Formula, Symmetry, Theory, Remark, Result
HgGeS, "Pmmn, no. 59", r²SCAN with spin–orbit coupling, "The undoped crystal's own electrons and holes change the coefficient by 10 μV/K or more up to 10²⁰ per cm³ at 300 K, up to 10²⁰ at 600 K and up to 10²⁰ at 900 K, and the second set's often at heavier doping and lower temperature too. Those values, of which some even have their sign reversed, hang on the overlap, and on giving electrons and holes the same relaxation time. r2SCAN can close a real gap. HSE06 gives these bands no gap", "undoped conductivity over relaxation time (a, 300 K) 38 ×10¹⁸ per Ω m s; undoped conductivity over relaxation time (a, 600 K) 41 ×10¹⁸ per Ω m s; undoped conductivity over relaxation time (a, 900 K) 47 ×10¹⁸ per Ω m s; undoped conductivity over relaxation time (b, 300 K) 27 ×10¹⁸ per Ω m s; undoped conductivity over relaxation time (b, 600 K) 30 ×10¹⁸ per Ω m s; undoped conductivity over relaxation time (b, 900 K) 35 ×10¹⁸ per Ω m s"
CsAu₃S₂, "P3̄m1, no. 164", r²SCAN with spin–orbit coupling, -, undoped conductivity over relaxation time (900 K) 4.3e-05 ×10¹⁸ per Ω m s
InAlSb₂, "R3m, no. 160", HSE06 with spin–orbit coupling, -, undoped conductivity over relaxation time (600 K) 0.00035 ×10¹⁸ per Ω m s; undoped conductivity over relaxation time (900 K) 0.016 ×10¹⁸ per Ω m s
Na3As-type rubidium antimonide, -, r²SCAN with spin–orbit coupling, "The undoped crystal's own electrons and holes change the coefficient by 10 μV/K or more up to 10¹⁹ per cm³ at 600 K and up to 10²⁰ at 900 K, and the second set's often at heavier doping and lower temperature too. Those values, of which some even have their sign reversed, hang on the gap, and on giving electrons and holes the same relaxation time. r2SCAN usually makes a gap too narrow. HSE06 gives these bands a gap of 0.59 eV", undoped conductivity over relaxation time (300 K) 0.0010 ×10¹⁸ per Ω m s; undoped conductivity over relaxation time (600 K) 0.19 ×10¹⁸ per Ω m s; undoped conductivity over relaxation time (900 K) 1.2 ×10¹⁸ per Ω m s
AgNO2, Imm2, r²SCAN with spin–orbit coupling, "The undoped crystal's own electrons and holes change the coefficient by 10 μV/K or more up to 10¹⁸ per cm³ at 900 K, and the second set's often at heavier doping and lower temperature too. Those values hang on the gap, and on giving electrons and holes the same relaxation time. r2SCAN usually makes a gap too narrow. HSE06 gives these bands a gap of 2.65 eV", undoped conductivity over relaxation time (900 K) 0.0041 ×10¹⁸ per Ω m s
YCuPb, "P6₃mc, no. 186", HSE06 with spin–orbit coupling, -, undoped conductivity over relaxation time (300 K) 76 ×10¹⁸ per Ω m s; undoped conductivity over relaxation time (600 K) 76 ×10¹⁸ per Ω m s; undoped conductivity over relaxation time (900 K) 77 ×10¹⁸ per Ω m s
CdIn₄As₄S, "R3m, no. 160", HSE06 with spin–orbit coupling, -, "undoped conductivity over relaxation time (a, 300 K) 0.00057 ×10¹⁸ per Ω m s; undoped conductivity over relaxation time (a, 600 K) 0.061 ×10¹⁸ per Ω m s; undoped conductivity over relaxation time (a, 900 K) 0.35 ×10¹⁸ per Ω m s; undoped conductivity over relaxation time (c, 300 K) 0.00035 ×10¹⁸ per Ω m s; undoped conductivity over relaxation time (c, 600 K) 0.041 ×10¹⁸ per Ω m s; undoped conductivity over relaxation time (c, 900 K) 0.25 ×10¹⁸ per Ω m s"
NaCdAs, Pnma, r²SCAN with spin–orbit coupling, "The undoped crystal's own electrons and holes change the coefficient by 10 μV/K or more up to 10¹⁹ per cm³ at 300 K, up to 10¹⁹ at 600 K and up to 10²⁰ at 900 K, and the second set's often at heavier doping and lower temperature too. Those values, of which some even have their sign reversed, hang on the gap, and on giving electrons and holes the same relaxation time. r2SCAN can close a real gap. HSE06 gives these bands a gap of 0.14 eV", "undoped conductivity over relaxation time (a, 600 K) 0.90 ×10¹⁸ per Ω m s; undoped conductivity over relaxation time (a, 900 K) 1.7 ×10¹⁸ per Ω m s; undoped conductivity over relaxation time (b, 300 K) 0.40 ×10¹⁸ per Ω m s; undoped conductivity over relaxation time (b, 600 K) 1.2 ×10¹⁸ per Ω m s; undoped conductivity over relaxation time (b, 900 K) 2.2 ×10¹⁸ per Ω m s"
Sr₃AlSb₃, "Cmce, no. 64", r²SCAN with spin–orbit coupling, "The undoped crystal's own electrons and holes change the coefficient by 10 μV/K or more up to 10¹⁹ per cm³ at 900 K, and the second set's often at heavier doping and lower temperature too. Those values hang on the gap, and on giving electrons and holes the same relaxation time. r2SCAN usually makes a gap too narrow. HSE06 gives these bands a gap of 0.83 eV", "undoped conductivity over relaxation time (a, 300 K) 2.6e-06 ×10¹⁸ per Ω m s; undoped conductivity over relaxation time (a, 600 K) 0.0047 ×10¹⁸ per Ω m s; undoped conductivity over relaxation time (a, 900 K) 0.071 ×10¹⁸ per Ω m s; undoped conductivity over relaxation time (b, 300 K) 3.2e-06 ×10¹⁸ per Ω m s; undoped conductivity over relaxation time (b, 600 K) 0.0060 ×10¹⁸ per Ω m s; undoped conductivity over relaxation time (b, 900 K) 0.096 ×10¹⁸ per Ω m s"
Cu₂CdO₄, "I4₁/amd, no. 141", r²SCAN with spin–orbit coupling, "The undoped crystal's own electrons and holes change the coefficient by 10 μV/K or more up to 10¹⁹ per cm³ at 600 K and up to 10²⁰ at 900 K, and the second set's often at heavier doping and lower temperature too. Those values, of which some even have their sign reversed, hang on the gap, and on giving electrons and holes the same relaxation time. r2SCAN usually makes a gap too narrow. HSE06 gives these bands a gap of 2.40 eV", "undoped conductivity over relaxation time (a, 600 K) 0.016 ×10¹⁸ per Ω m s; undoped conductivity over relaxation time (a, 900 K) 0.37 ×10¹⁸ per Ω m s; undoped conductivity over relaxation time (c, 600 K) 0.0038 ×10¹⁸ per Ω m s; undoped conductivity over relaxation time (c, 900 K) 0.078 ×10¹⁸ per Ω m s"
SrCaMgP2, Cmc21, r²SCAN with spin–orbit coupling, -, "undoped conductivity over relaxation time (a, 900 K) 0.0012 ×10¹⁸ per Ω m s; undoped conductivity over relaxation time (b, 900 K) 0.00030 ×10¹⁸ per Ω m s; undoped conductivity over relaxation time (c, 900 K) 0.00072 ×10¹⁸ per Ω m s"
half-Heusler TaRuSb, -, HSE06 with spin–orbit coupling, -, undoped conductivity over relaxation time (600 K) 4.9e-05 ×10¹⁸ per Ω m s; undoped conductivity over relaxation time (900 K) 0.0059 ×10¹⁸ per Ω m s